Simulation summary

## Fe3Li8Pd9 [R-3m, no. 166]
r2SCAN meta-GGA results
theoretical density: 7.20 g/cm3
energy relative to competing phases: 36 meV/atom
cohesive energy: 3.49 eV/atom
total DOS at the Fermi energy: 0.39 per eV per atom

## Fe2PrSi2 [I4/mmm, no. 139]
r2SCAN meta-GGA results
theoretical density: 6.12 g/cm3
energy relative to competing phases: 9 meV/atom
total DOS at the Fermi energy: 0.30 per eV per atom

## CsO6Pb2Re [P21/m, no. 11]
r2SCAN meta-GGA results
theoretical density: 6.10 g/cm3
energy relative to competing phases: 50 meV/atom
cohesive energy: 4.77 eV/atom

## MnFeAs [P4/nmm]
GGA-PBE results
theoretical density: 7.63 g/cm3
energy relative to competing phases: 20 meV/atom
cohesive energy: 4.09 eV/atom
total DOS at the Fermi energy: 0.35 per eV per atom

## CuP2ScSe6 [P31c, no. 159]
GGA-PBE results
theoretical density: 3.82 g/cm3
energy relative to competing phases: -14 meV/atom
cohesive energy: 3.55 eV/atom

## half-Heusler BiLiMg
r2SCAN meta-GGA results
theoretical density: 5.13 g/cm3
energy relative to competing phases: -80 meV/atom
cohesive energy: 2.40 eV/atom

## SbSr [P63/mmc, no. 194]
r2SCAN meta-GGA results
theoretical density: 4.64 g/cm3
energy relative to competing phases: -17 meV/atom
cohesive energy: 3.34 eV/atom

## Br3NaNb2O4 [Cmm2, no. 35]
r²SCAN+rVV10 results
theoretical density: 4.42 g/cm3
cohesive energy: 5.27 eV/atom

## CaCs2I6Sc [P-6m2, no. 187]
r2SCAN meta-GGA results
theoretical density: 4.17 g/cm3
energy relative to competing phases: 5 meV/atom
cohesive energy: 3.19 eV/atom

## Ni12Zn2P7 [R-3]
r2SCAN meta-GGA results
theoretical density: 6.81 g/cm3
energy relative to competing phases: 61 meV/atom
cohesive energy: 4.35 eV/atom
total DOS at the Fermi energy: 0.66 per eV per atom

## chalcostibite CuSbS2 [Pnma]
r2SCAN meta-GGA results
theoretical density: 4.93 g/cm3
cohesive energy: 3.41 eV/atom
experiment: density = 5.01 g/cm³ (chalcostibite, calculated from X-ray cell)

## Cs2H5Rh [Fmm2, no. 42]
r2SCAN meta-GGA results
theoretical density: 3.33 g/cm3
cohesive energy: 2.56 eV/atom